DFT results

Compound, Symmetry, System, Functional, Result, experiment
spinel Y2MgTe4, -, temperature: 300, HSE, "κL along the highest-κL direction (BTE, HSE06, 300 K) 3.47 W m-1 K-1; average isotopically pure lattice thermal conductivity at 300 K (BTE, HSE06) 3.51 W m-1 K-1; fractional four-phonon scattering rate Γ4/Γ_tot of heat-carrying phonons at 300 K from the HSE06 Boltzmann transport equation (BTE) 13.1 %; phonon mean free path at 50% cumulative lattice thermal conductivity at 300 K (BTE, HSE06) 90.4 nm; κL along a at 300 K (HSE06, BTE) 3.47 W m-1 K-1; bb component of the lattice thermal conductivity tensor at 300 K (BTE with HSE06 force constants) 3.47 W m-1 K-1", -
Zn2GeS4, I-42m, temperature: 300, HSE, "κL along the highest-κL direction (BTE, HSE06, 300 K) 17.05 W m-1 K-1; average isotopically pure lattice thermal conductivity at 300 K (BTE, HSE06) 13.25 W m-1 K-1; fractional four-phonon scattering rate Γ4/Γ_tot of heat-carrying phonons at 300 K from the HSE06 Boltzmann transport equation (BTE) 10.4 %; phonon mean free path at 50% cumulative lattice thermal conductivity at 300 K (BTE, HSE06) 167.5 nm; κL along a at 300 K (HSE06, BTE) 10.49 W m-1 K-1; bb component of the lattice thermal conductivity tensor at 300 K (BTE with HSE06 force constants) 10.49 W m-1 K-1", -
Cd4SeS3, Pmn21, -, HSE, "κL along the highest-κL direction (BTE, HSE06, 300 K) 11.43 W m-1 K-1", -
B3 zinc(II) oxide, -, temperature: 300, HSE, "κL along the highest-κL direction (BTE, HSE06, 300 K) 59.62 W m-1 K-1; average isotopically pure lattice thermal conductivity at 300 K (BTE, HSE06) 66.90 W m-1 K-1; fractional four-phonon scattering rate Γ4/Γ_tot of heat-carrying phonons at 300 K from the HSE06 Boltzmann transport equation (BTE) 11.6 %; phonon mean free path at 50% cumulative lattice thermal conductivity at 300 K (BTE, HSE06) 152.3 nm; κL along a at 300 K (HSE06, BTE) 59.62 W m-1 K-1; bb component of the lattice thermal conductivity tensor at 300 K (BTE with HSE06 force constants) 59.62 W m-1 K-1", "ZnO (wurtzite, P63mc): thermal conductivity 60 W/(m K) (in the basal plane)"
ZnBe3Te4, P-43m, temperature: 300, HSE, "κL along the highest-κL direction (BTE, HSE06, 300 K) 25.66 W m-1 K-1; average isotopically pure lattice thermal conductivity at 300 K (BTE, HSE06) 29.16 W m-1 K-1; fractional four-phonon scattering rate Γ4/Γ_tot of heat-carrying phonons at 300 K from the HSE06 Boltzmann transport equation (BTE) 8.0 %; phonon mean free path at 50% cumulative lattice thermal conductivity at 300 K (BTE, HSE06) 160.7 nm; κL along a at 300 K (HSE06, BTE) 25.66 W m-1 K-1; bb component of the lattice thermal conductivity tensor at 300 K (BTE with HSE06 force constants) 25.66 W m-1 K-1", -
ZnAl2GeN4, Pmn21, temperature: 300, HSE, "κL along the highest-κL direction (BTE, HSE06, 300 K) 76.31 W m-1 K-1; average isotopically pure lattice thermal conductivity at 300 K (BTE, HSE06) 77.20 W m-1 K-1; fractional four-phonon scattering rate Γ4/Γ_tot of heat-carrying phonons at 300 K from the HSE06 Boltzmann transport equation (BTE) 2.7 %; phonon mean free path at 50% cumulative lattice thermal conductivity at 300 K (BTE, HSE06) 575.5 nm; κL along a at 300 K (HSE06, BTE) 76.11 W m-1 K-1; bb component of the lattice thermal conductivity tensor at 300 K (BTE with HSE06 force constants) 63.99 W m-1 K-1", -